{"compound": "CsCl-type RhIn", "space_group": "Pm-3m, #221", "method": "GGA-PBEsol", "average DOS within approximately ±0.2 eV of the Fermi level [states/eV per atom]": 0.619, "average Fermi velocity [10⁵ m/s]": 3.987}
{"compound": "La2IrAu3Ga4", "space_group": "P-4m2, #115", "method": "r²SCAN", "PDOS(EF) of lanthanum 5d orbitals per eV per atom of La": 0.74, "PDOS(EF) of lanthanum 4f orbitals per eV per atom of La": 0.078, "PDOS(EF) of iridium 5d orbitals per eV per atom of Ir": 0.83, "PDOS(EF) of gold 5d orbitals per eV per atom of Au": 0.11, "PDOS(EF) of gallium 4s orbitals per eV per atom of Ga": 0.033, "PDOS(EF) of gallium 4p orbitals per eV per atom of Ga": 0.38}
{"compound": "MgBeSe2", "space_group": "I-42d", "method": "HSE", "theoretical smallest direct band-gap energy Eg,dir [eV]": 3.66, "theoretical band gap including spin-orbit coupling [eV]": 3.53}
{"compound": "WRh5Pt2", "space_group": "I4/mmm", "method": "r²SCAN", "B0 [GPa]": 284}
{"compound": "RuCo3Al4", "space_group": "P4/mmm", "method": "MS-B86bl", "V/N [Å^3/atom]": 11.9}
{"compound": "BaLaAgSeS2", "space_group": "Cmcm, #63", "method": "r2SCAN+rVV10", "formation enthalpy [eV/atom]": -1.90}
{"compound": "IrGaSi6", "space_group": "R-3, #148", "method": "r²SCAN", "net magnetization [μB per atom]": 0.00}
{"compound": "La2MnN3", "space_group": "Immm", "method": "r²SCAN", "elastic stiffness C44 [GPa]": 103, "elastic stiffness C55 [GPa]": 66.8, "elastic stiffness C66 [GPa]": 77.0}
{"compound": "Ba4AcS5", "space_group": "I4/m", "method": "r2SCAN+rVV10", "N(EF) including spin-orbit coupling [per eV per atom]": 0.25}
{"compound": "Cs3InBi2", "space_group": "Ibam, #72", "method": "r2SCAN+rVV10", "EFG tensor eigenvalue Vzz for In [×10²¹ V/m²]": -0.49, "In-site field-gradient asymmetry parameter": 0.95, "magnitude of the In quadrupole coupling constant [MHz]": 9.18, "highest In NQR frequency [MHz]": 1.41, "EFG tensor eigenvalue Vzz for Bi [×10²¹ V/m²]": -61.7, "Bi-site field-gradient asymmetry parameter": 0.14}
{"compound": "Y3Pd2In3", "space_group": "P-62m", "method": "r²SCAN", "V/N [Å^3/atom]": 23.3}
{"compound": "In2Al2Te3S3", "space_group": "Cm", "method": "HSE06+D3(BJ)", "remark": "doubtful: the cell and its end members may not have kept one structure", "ΔH_mix relative to InAlS3 (C2/m) and InAlTe3 (C2/m) [meV atom⁻¹]": 34.07}